wurtzite ZnO, (10-10) in-plane biaxial strain of +2.4%, no out-of-plane cell relaxation / LDA / strain energy: 13.61 meV per atom / mean in-plane stress (negative in compression): 7.565 GPa
TiNi2 in Fd-3m, cubic, +1.6% axial strain in the [001] direction / PET-OMAD-S (machine-learned potential) / strain energy: 1.642 meV per atom / axial stress under uniaxial loading (tensile positive): 2.760 GPa
NiAs-type AlAs in P63/mmc, hexagonal, -2.4% (0001) biaxial strain / PET-MAD-S 1.6 (machine-learned potential) / strain energy: 11.13 meV per atom / mean in-plane stress (negative in compression): -4.164 GPa
GaAlB2P4 in Amm2, orthorhombic, -1% (001) biaxial strain / vdW-DF2 / strain energy: 2.158 meV per atom / mean in-plane stress (negative in compression): -2.040 GPa
scheelite-type YVO4, -1% (100) biaxial strain / r²SCAN / strain energy: 1.686 meV per atom / mean in-plane stress (negative in compression): -2.296 GPa
ordered PtS0.5Se0.5 in P-4m2, tetragonal, uniaxially strained by -3% along [110], zero transverse strain / SG4 / strain energy: 7.535 meV per atom / axial stress under uniaxial loading (tensile positive): -4.068 GPa
YAl3O6 in R3, rhombohedral, +1.5% axial strain in the [0001] direction / WC / strain energy: 1.816 meV per atom / axial stress under uniaxial loading (tensile positive): 4.001 GPa
Ga4AlInN6 in Cmmm, +0.8% uniaxial strain along [001] / rev-vdW-DF2 / strain energy: 0.429 meV per atom / axial stress under uniaxial loading (tensile positive): 1.690 GPa